DFT results

[r²SCAN] RbLiMoO4 (space group Cc): nearest neighbours (Mo–O) = 1.77 Å, nearest neighbours (Li–O) = 1.90 Å, nearest neighbours (Rb–O) = 2.92 Å
[r²SCAN] CaGe (space group Cmcm): nearest neighbours (Ge–Ge) = 2.54 Å, nearest neighbours (Ca–Ge) = 3.10 Å
[r2SCAN+rVV10] TlV3O6(SeO3)2 (space group P6_3): nearest neighbours (V–O) = 1.65 Å, nearest neighbours (Se–O) = 1.71 Å, nearest neighbours (Tl–O) = 2.87 Å
[r²SCAN] TaNbRuRh (space group I-4m2): nearest neighbours (Nb–Ru) = 2.76 Å, nearest neighbours (Ta–Rh) = 2.76 Å, nearest neighbours (Ta–Ru) = 2.76 Å
[r²SCAN] Ac2SnS5 (space group Pbam): nearest neighbours (Sn–S) = 2.56 Å, nearest neighbours (Ac–S) = 2.93 Å
[r2SCAN+U] Ni3OF5 (space group P2_1): nearest neighbours (Ni–O) = 1.93 Å, nearest neighbours (Ni–F) = 1.99 Å
[r²SCAN] Pd5In2Bi (space group I4/mmm): nearest neighbours (Pd–In) = 2.72 Å, nearest neighbours (Pd–Bi) = 2.87 Å, nearest neighbours (Pd–Pd) = 2.87 Å
[r²SCAN] V6WCr (space group Cmmm): nearest neighbours (V–Cr) = 2.56 Å, nearest neighbours (V–V) = 2.57 Å, nearest neighbours (V–W) = 2.60 Å
[r²SCAN] Ca9Sn5 (space group R-3): nearest neighbours (Sn–Sn) = 3.03 Å, nearest neighbours (Ca–Sn) = 3.10 Å
[r²SCAN] Ca2PdPt3Zn4 (space group P-4m2): nearest neighbours (Pt–Zn) = 2.45 Å, nearest neighbours (Pd–Zn) = 2.51 Å, nearest neighbours (Ca–Zn) = 3.18 Å
[r2SCAN+rVV10] C8H6CuN3 (space group P21/c): nearest neighbours (C–H) = 1.08 Å, nearest neighbours (C–N) = 1.34 Å, nearest neighbours (C–C) = 1.38 Å, nearest neighbours (Cu–N) = 1.90 Å
[r2SCAN+U+rVV10] CdMn3Br8 (space group R-3m): nearest neighbours (Mn–Br) = 2.70 Å, nearest neighbours (Cd–Br) = 2.76 Å
[r²SCAN] TlCu7S4 (space group P4/n): nearest neighbours (Cu–S) = 2.19 Å, nearest neighbours (Tl–S) = 3.33 Å
[r2SCAN+rVV10] PdTeBrCl (space group P-1): nearest neighbours (Te–Cl) = 2.48 Å, nearest neighbours (Pd–Br) = 2.57 Å
[r²SCAN] Fr3Zn2F8 (space group R-3m): nearest neighbours (Zn–F) = 1.85 Å, nearest neighbours (Fr–F) = 2.93 Å
[r²SCAN] Pt2Ag3Au (space group P-3m1): nearest neighbours (Ag–Ag) = 2.82 Å, nearest neighbours (Ag–Au) = 2.83 Å, nearest neighbours (Pt–Pt) = 2.83 Å